Crystal & Symmetry & System & Functional & Remark & Result \\
\hline
MgZr2Au3 & P4/mmm & - & HISS & - & theoretical energy band gap 0.0 eV \\
Hf2ZnGa & P4/mmm & - & r2SCAN meta-GGA & - & color coordinate L* 76; redness (a*) 0.00; CIELAB b* (+ yellow, − blue) 3; CIELAB chroma C* 3 \\
Ca2Ag2Zn3 & C2/m & - & r2SCAN meta-GGA & - & principal component of the electric field gradient at the calcium site -0.91 ×10²¹ V/m²; Ca-site field-gradient asymmetry parameter 0.98; magnitude of the Ca quadrupole coupling constant 0.896 MHz; highest NQR transition frequency for Ca 0.172 MHz; principal component of the electric field gradient at the silver site 9.63 ×10²¹ V/m²; Ag-site field-gradient asymmetry parameter 0.52 \\
ZnAlON & Pmc21 & - & r2SCAN meta-GGA & - & volume 11 Å^3/atom \\
CoNi3Cu3 & R3m & - & EAM (force field) & - & bulk modulus B0 149 GPa \\
CaGeSiO5 & C2/c & Al(Ge) defect & r2SCAN with HSE06 band edges & further charges may be stable & ZPL energy for electron capture by the 0 charge state 3.87 eV; relaxation energy for electron capture in charge state 0 1.35 eV; mean phonon energy of the q → q − 1 electron-capture transition with q = 0 69 meV; lower-bound estimate of the Huang–Rhys parameter S for electron trapping in charge state 0 19.5; classical CC-diagram barrier to nonradiative electron trapping by a defect of charge 0 1.18 eV; peak photon energy emitted if electron capture by the 0 charge state is radiative 2.52 eV \\
Fe2RuGa & P4/mmm & - & r2SCAN meta-GGA & - & principal component of the electric field gradient at the iron site -5.21 ×10²¹ V/m²; Fe-site field-gradient asymmetry parameter 0.27; principal component of the electric field gradient at the ruthenium site -8.64 ×10²¹ V/m²; Ru-site field-gradient asymmetry parameter 0.00; magnitude of the Ru quadrupole coupling constant 96.1 MHz; highest NQR transition frequency for Ru 28.8 MHz \\
ZrSnSe3S & Pmn21 & - & HSE06 hybrid DFT & - & theoretical minimum direct energy gap 0.67 eV; theoretical Eg^SOC 0.13 eV; theoretical direct band gap with SOC 0.58 eV \\
In2SeS & R3m & - & optB88-vdW & - & theoretical energy band gap 0.0 eV \\
Rb2Cu2AuBr6 & C2/m & - & r2SCAN+rVV10 & - & spectral width of the hyperbolic regime 0.32 eV; average imaginary part of the interband relative permittivity (800–2500 nm) 2.2 \\
NaPbVO4 & P21/m & - & HSE06 hybrid DFT & - & theoretical energy band gap 4.5 eV \\
interface of In0.5Al0.5As0.5625P0.4375 with Al0.5In0.5As, (001) orientation, at the in-plane lattice constant of In0.5Al0.5As0.5625P0.4375 & - & - & HSE06 + SOC & - & conduction-band edge of the second layer above that of the first layer -0.178 eV; valence-band edge of the first layer above that of the second layer -0.243 eV; theoretical energy gap of the first layer 1.90 eV; theoretical energy gap of the second layer 1.48 eV \\